We ran PET-OMat-S (machine-learned potential) on In4GaAs5 (#82) and found that its cell volume V is 567.7 Å³, its number of formula units Z is 2 and its volume per atom is 28.38 Å³.

When NpNi2Ge2 (#139) is calculated with PET-OMat-S (machine-learned potential), the cell volume V is 161.7 Å³ and the number of atoms in the cell is 10.

We ran r²SCAN on TiSb (#191) and found that its cell volume V (Z = 3) is 130.9 Å³.

When LaMoNAs (P4/nmm) is calculated with r²SCAN, the cell volume V is 142.8 Å³, the number of formula units Z is 2 and the volume per atom is 17.85 Å³.

When Cd3MgSe2Te2 (P3m1) is calculated with PET-OMat-S (machine-learned potential), the cell volume V (8 atoms) is 260.8 Å³.

When Co7Pt6 (#166) is calculated with r²SCAN, the cell volume V (hexagonal axes) is 509.3 Å³ and the number of formula units Z is 3.

When CsKInCl3 (#12) is calculated with r2SCAN+rVV10, the cell volume V (24 atoms) is 825.6 Å³ and the volume per atom is 34.40 Å³.

We ran r2SCAN-L on alpha-Ti (#194) and found that its cell volume V is 34.52 Å³, its number of atoms in the cell is 2 and its volume per atom is 17.26 Å³.